Calculated properties

[r2SCAN] rhombohedral Be₂(BO₃)F(10-110) slab (#167), terminated by half a plane of F, with O beneath, from the bulk band edges: surface electron affinity = 2.40 eV
[HSE06] monoclinic Cu₂Ga₂SeS₃(001) slab (#5), Cu-terminated, with Se beneath, from the bulk band edges: surface electron affinity = 3.76 eV